Simulation summary

Compound, Space group, System, Method, Calculated energy band gap [eV]
(010) Mg2RaS3 surface, "Immm, orthorhombic", 7.8 Å thick film, DFT-HSE06, 2.9